r²SCAN + SOC predicts that Zn4InAs3 (#166) (remark: The undoped crystal's own electrons and holes change the coefficient by 10 μV/K or more up to 10²¹ per cm³ at 300 K, up to 10²¹ at 600 K and up to 10²¹ at 900 K, and the second set's often at heavier doping and lower temperature too. Those values, of which some even have their sign reversed, hang on the overlap, and on giving electrons and holes the same relaxation time. r2SCAN can close a real gap. HSE06 gives these bands no gap) has a ratio of a-axis electrical conductivity to relaxation time at 300 K without doping of 86 ×10¹⁸ per Ω m s, a ratio of a-axis electrical conductivity to relaxation time at 600 K without doping of 88 ×10¹⁸ per Ω m s, a ratio of a-axis electrical conductivity to relaxation time at 900 K without doping of 91 ×10¹⁸ per Ω m s, a σc/τ (undoped, 300 K) of 180 ×10¹⁸ per Ω m s, a σc/τ (undoped, 600 K) of 180 ×10¹⁸ per Ω m s and a σc/τ (undoped, 900 K) of 180 ×10¹⁸ per Ω m s.
r²SCAN+rVV10 predicts that Sr2Ag2USe5 (#12) has a n(Ag 4d) per atom summed over filled states of 9.8, a mean energy of the filled silver 4d states measured from the valence band edge of -4.07 eV, a n(U 6d) per atom summed over filled states of 2.4, a n(U 5f) per atom summed over filled states of 3.0, a mean energy of the filled uranium 5f states measured from the valence band edge of -0.84 eV and a n(Se 4p) per atom summed over filled states of 4.9.
DFT-r2SCAN gives the W–H complex (W_Hf–H_i) in HfZrO4 (#7) (atomically ordered alloy) an Eb (isolated defects minus complex) for (W_Hf–H_i) (q = +3) formed from W_Hf (q = +2) + H_i (q = +1) of -0.24 eV, an Eb (isolated defects minus complex) for (W_Hf–H_i) (q = +2) formed from W_Hf (q = +1) + H_i (q = +1) of -0.08 eV, an Eb (isolated defects minus complex) for (W_Hf–H_i) (q = +1) formed from W_Hf (q = 0) + H_i (q = +1) of 0.13 eV, an Eb (isolated defects minus complex) for (W_Hf–H_i) (q = 0) formed from W_Hf (q = +1) + H_i (q = -1) of 0.88 eV, an Eb (isolated defects minus complex) for (W_Hf–H_i) (q = -1) formed from W_Hf (q = 0) + H_i (q = -1) of 0.22 eV and an Eb (isolated defects minus complex) for (W_Hf–H_i) (q = -2) formed from W_Hf (q = -1) + H_i (q = -1) of 0.47 eV.
r²SCAN + SOC predicts that Ni2FeGa (#225) has a spin-only saturation magnetization μ₀M_s of 0.96 T. Measurements on Ni2FeGa (orthorhombic martensite) find a saturation moment per atom of 0.792 μB (5 K).
DFT-r2SCAN predicts that Ba3Mg8Ag3 (#71) has an imaginary dielectric function ε2 (interband only) at 3 eV of 5.5 and an imaginary dielectric function ε2 (interband only) at 5 eV of 2.3.
r²SCAN+SOC predicts that a neutral Sb vacancy (site 1 of 3) in Sr2AgCu3Sb4 (P-4m2) (30-atom cell, from the pure elements) (remark: doubtful: it includes the strain energy of another functional's geometry) has a formation energy E_f of 0.50 eV.
PBEsol+D3 gives Zn2SeCl2 (#164) (lattice fixed to that of Zn2SCl2) (remark: without LO-TO splitting) a highest Γ-point phonon frequency of 286 cm^-1.
r²SCAN + SOC predicts that conduction electrons in Bi6TeO12 (#148) has a Seebeck coefficient at 900 K and a carrier concentration of 1e+18 cm⁻³ of -718 uV/K, a Seebeck coefficient at 900 K and a carrier concentration of 1e+19 cm⁻³ of -519 uV/K, a Seebeck coefficient at 900 K and a carrier concentration of 1e+20 cm⁻³ of -321 uV/K and a Seebeck coefficient at 900 K and a carrier concentration of 1e+21 cm⁻³ of -122 uV/K.
DFT-r2SCAN predicts that Rh4ZnAl3 (I4/mmm) has a n(Rh 4d) per atom summed over filled states of 8.6, a DOS-weighted average of E − EF over occupied Rh 4d states of -2.95 eV, a n(Zn 3d) per atom summed over filled states of 10, a DOS-weighted average of E − EF over occupied Zn 3d states of -7.30 eV, a n(Al 3p) per atom summed over filled states of 2.1 and a DOS-weighted average of E − EF over occupied Al 3p states of -4.34 eV.
r²SCAN+rVV10 gives Hf2TeS6 (#12) an average net Bader charge per Hf atom of 2.24 e, an average net Bader charge per Te atom of 1.32 e and an average net Bader charge per S atom of -0.97 e.
DFT-r2SCAN predicts that Cr4SiSe8 (F-43m) has an elastic stiffness C11 of 89.9 GPa, an elastic stiffness C12 of 38.9 GPa and an elastic stiffness C44 of 33.2 GPa.
r²SCAN+rVV10 predicts that Cs5USe5 (#12) has an energy offset ΔE to the next same-spin valence band of 0.00 eV.
DFT-r2SCAN gives Cr4RuPd (#216) an enthalpy of formation of 0.26 eV atom⁻¹.
DFT-r2SCAN predicts that Na2CaGeCl6 (#146) (-0.75% isotropic strain within the (0001) plane) has a lowest zone-centre optic mode frequency (negative when imaginary) of 78.11 cm^-1, an average electronic part of the relative permittivity of 3.116, a direction-averaged n(0) of 1.765 and a birefringence Δn (ne − no) of 0.011.
G0W0 with the Wannier-Mott model (from r²SCAN) gives Cd2Sb2O7 (#227) (remark: estimated for the indirect exciton, with the direct one at 2.59 eV, and with the binding by the Wannier-Mott model) a calculated optical energy gap from BSE on top of G0W0 of 2.45 eV.
r²SCAN+U gives Ca2YWO6 (#12) an EFG Vzz (Ca) of -1.86 ×10²¹ V/m², an EFG asymmetry (Ca) of 0.59, a Ca quadrupolar coupling magnitude of 1.83 MHz, a highest Ca NQR frequency of 0.378 MHz, an EFG Vzz (Y) of 7.14 ×10²¹ V/m² and an EFG asymmetry (Y) of 0.67.
r²SCAN+rVV10 gives K2ThSeS2 (#12) (at a temperature of 600 K) a lattice thermal conductivity along the a axis of 1.0 W/mK, a lattice thermal conductivity κl in the b direction of 0.89 W/mK and a κph ∥ c of 0.63 W/mK.
DFT-HSE06 gives BaAu2SiS3Se (P1) (P1 order with 50% unlike pairs) a calculated energy band gap of 1.91 eV.
r²SCAN + SOC gives conduction electrons in Y3Pd2Si3 (#63) (remark: The undoped crystal's own electrons and holes change the coefficient by 10 μV/K or more up to 10²¹ per cm³ at 300 K, up to 10²¹ at 600 K and up to 10²¹ at 900 K, and the second set's often at heavier doping and lower temperature too. Those values, of which some even have their sign reversed, hang on the overlap, and on giving electrons and holes the same relaxation time. HSE06 gives these bands no gap) a Seebeck coefficient at 900 K and a carrier concentration of 1e+18 cm⁻³ of 14 uV/K, a Seebeck coefficient at 900 K and a carrier concentration of 1e+19 cm⁻³ of 14 uV/K, a Seebeck coefficient at 900 K and a carrier concentration of 1e+20 cm⁻³ of 14 uV/K and a Seebeck coefficient at 900 K and a carrier concentration of 1e+21 cm⁻³ of 13 uV/K.
DFT-r2SCAN gives Pb3Ga3Ge2SbO14 (P321) an EFG Vzz (Ge) of -6.02 ×10²¹ V/m², an EFG asymmetry (Ge) of 0.00, a Ge quadrupolar coupling magnitude of 28.5 MHz, a highest Ge NQR frequency of 4.75 MHz, an EFG Vzz (Sb) of -3.74 ×10²¹ V/m² and an EFG asymmetry (Sb) of 0.00.
r²SCAN+U gives Ba2MnNbO6 (#139) an energy above the convex hull of 1 meV per atom and a density of 6.40 g cm⁻³.
DFT-r2SCAN predicts that Ir2B3 (#12) has an ωp of 3.77 eV, a vF,rms of 4.28 ×10⁵ m/s, a product of electrical resistivity ρ and carrier mean free path λ of 15.8 ×10⁻¹⁶ Ω m², a ħω_p,min of 3.10 eV, a largest principal plasma frequency of 4.45 eV and a resistivity scaling figure of merit ρλ for the best axis of 11.8 ×10⁻¹⁶ Ω m².
r²SCAN+rVV10 gives the Ta (100)/RuSb2 (101) interface a shortest distance across the interface of 2.63 angstrom and an interfacial dipole energy of -0.98 eV.
r²SCAN+rVV10 predicts that non-crystalline Bi17.9Ga15.6Te5.4O61.1 (remark: a learned potential made the glass) has a harmonic specific heat at 100 K of 0.155 J/g·K, a harmonic specific heat at 150 K of 0.211 J/g·K, a harmonic specific heat at 200 K of 0.252 J/g·K, a harmonic specific heat at 250 K of 0.283 J/g·K, a harmonic specific heat at 300 K of 0.305 J/g·K and a harmonic specific heat at 400 K of 0.333 J/g·K.
DFT-HSE06 predicts that a substitutional Ga impurity at the La site in non-crystalline La2O3 (⟨…⟩ over sites) (remark: this method failed its lab check; a learned potential made the glass; the carrier often lies away from the defect) has a (+1/0) defect level above the top of the valence band of 0.78 eV and a donor ionization energy (+1/0) of 4.00 eV.
DFT-r2SCAN predicts that SrCaRu2O6 (#26) has an elastic shear modulus of 81.8 GPa, a Young modulus of 215 GPa, a Poisson ratio (ν) of 0.31, a density of 6.01 g cm⁻³, a bulk modulus of 191 GPa and a universal anisotropy index A^U of 0.30.
DFT-r2SCAN gives Sr2Sc2O5 (C2/m) an energy above the convex hull of 92 meV per atom, an E_coh per atom of 6.28 eV atom⁻¹ and a density of 4.32 g cm⁻³.
DFT-r2SCAN gives Na4B2O5 (#15) an energy above the convex hull of 0.0 meV per atom, an E_coh per atom of 5.07 eV atom⁻¹ and a density of 2.61 g cm⁻³.
HSE06 + SOC gives holes in the valence band of α-HfW2O8 (remark: The holes are so heavy that they may hop rather than move in bands, which the calculation assumes) a Seebeck coefficient at 900 K and a carrier concentration of 1e+18 cm⁻³ of 816 uV/K, a Seebeck coefficient at 900 K and a carrier concentration of 1e+19 cm⁻³ of 618 uV/K, a Seebeck coefficient at 900 K and a carrier concentration of 1e+20 cm⁻³ of 419 uV/K and a Seebeck coefficient at 900 K and a carrier concentration of 1e+21 cm⁻³ of 218 uV/K.
PBE0 gives CsRbCa2Sb2 (P4mm) a volume of 42.5 Å3/atom.
DFT-r2SCAN predicts that TiFeCoIn (#216) has an enthalpy of formation of -0.12 eV atom⁻¹.
DFT-r2SCAN predicts that Sc2CoCu (#123) has a volume-normalised absorption cross-section of a small spherical particle in water over 400–700 nm of 19 μm²/μm³ and a volume-normalised absorption cross-section of a small spherical particle in water over 700–1350 nm of 9.4 μm²/μm³.